BCa2Ir2Sn2 (C2/m)
functional: r2SCAN
field gradient Vzz (Ca): 1.10 ×10²¹ V/m²
field gradient's asymmetry (Ca): 0.29
quadrupole coupling size (Ca): 1.08 MHz
highest NQR line (Ca): 0.230 MHz
field gradient Vzz (Sn): 15.9 ×10²¹ V/m²
field gradient's asymmetry (Sn): 0.72

CdCl6In2Pb (P4mm)
functional: r2SCAN+rVV10
field gradient Vzz (Pb): -6.57 ×10²¹ V/m²
field gradient's asymmetry (Pb): 0.00
field gradient Vzz (Cd): -1.24 ×10²¹ V/m²
field gradient's asymmetry (Cd): 0.00
field gradient Vzz (In): 0.57 ×10²¹ V/m²
field gradient's asymmetry (In): 0.09

Br2Mg3O6Te2 (C2/m)
functional: r2SCAN+rVV10
field gradient Vzz (Te): -46.4 ×10²¹ V/m²
field gradient's asymmetry (Te): 0.14
field gradient Vzz (Br): 3.82 ×10²¹ V/m²
field gradient's asymmetry (Br): 0.06
quadrupole coupling size (Br): 28.5 MHz
highest NQR line (Br): 14.3 MHz

AuITe2 (Pmma)
functional: r2SCAN+rVV10
field gradient Vzz (Te): 33.8 ×10²¹ V/m²
field gradient's asymmetry (Te): 0.10
field gradient Vzz (I): 16.8 ×10²¹ V/m²
field gradient's asymmetry (I): 0.98
quadrupole coupling size (I): 280 MHz
highest NQR line (I): 74.2 MHz

IrRh6V2 (C2/m)
functional: r2SCAN
field gradient Vzz (V): -0.54 ×10²¹ V/m²
field gradient's asymmetry (V): 0.82
quadrupole coupling size (V): 0.682 MHz
highest NQR line (V): 0.135 MHz

HfCoRu2C (P4/mmm)
functional: r2SCAN
field gradient Vzz (Hf): -6.72 ×10²¹ V/m²
field gradient's asymmetry (Hf): 0.00
quadrupole coupling size (Hf): 548 MHz
highest NQR line (Hf): 117 MHz
field gradient Vzz (Co): 2.04 ×10²¹ V/m²
field gradient's asymmetry (Co): 0.00

BaCu6STe6 (P2)
functional: r2SCAN
field gradient Vzz (Ba): 1.05 ×10²¹ V/m²
field gradient's asymmetry (Ba): 0.61
quadrupole coupling size (Ba): 5.99 MHz
highest NQR line (Ba): 3.18 MHz
field gradient Vzz (S): -4.19 ×10²¹ V/m²
field gradient's asymmetry (S): 0.97

As3Ga4Sb (P-43m)
functional: r2SCAN+rVV10
field gradient Vzz (Ga): -0.98 ×10²¹ V/m²
field gradient's asymmetry (Ga): 0.00
quadrupole coupling size (Ga): 4.06 MHz
highest NQR line (Ga): 2.03 MHz
field gradient Vzz (Sb): 0.00 ×10²¹ V/m²
field gradient Vzz (As): 2.59 ×10²¹ V/m²